Boltzmann equation in r2SCAN+U, with Cd's mass set to 200.6 run on CdMn7In16O32 [P-43m], temperature: 300, grain: 50, mass of: Cd, mass: 200.6 finished: mean phonon Γ/ω at 300 K (r2SCAN+U BTE, atomic mass of one species altered) = 1.43 %, four-phonon scattering fraction for heat-carrying phonons at 300 K (BTE, r2SCAN+U, one element's mass changed) = 3.8 %, phonon mean free path at 50% cumulative lattice thermal conductivity at 300 K (BTE, r2SCAN+U, one element's mass changed) = 246.7 nm
Boltzmann equation in r2SCAN+U, with Ag's mass set to 27 run on MnNiAg₂O₄ [P2/m], temperature: 300, mass of: Ag, mass: 27.0 finished: mean phonon Γ/ω at 300 K (r2SCAN+U BTE, atomic mass of one species altered) = 0.79 %, coherence fraction κC/κL at 300 K (r2SCAN+U, BTE, one element's mass changed) = 0.76 %, four-phonon scattering fraction for heat-carrying phonons at 300 K (BTE, r2SCAN+U, one element's mass changed) = 11.6 %, phonon mean free path at 50% cumulative lattice thermal conductivity at 300 K (BTE, r2SCAN+U, one element's mass changed) = 66.2 nm
Boltzmann equation in r2SCAN+U, with La's mass set to 300 run on LaCu3Cr4O12 [Im-3], temperature: 300, grain: 50, mass of: La, mass: 300.0 finished: mean phonon Γ/ω at 300 K (r2SCAN+U BTE, atomic mass of one species altered) = 0.60 %, four-phonon scattering fraction for heat-carrying phonons at 300 K (BTE, r2SCAN+U, one element's mass changed) = 2.1 %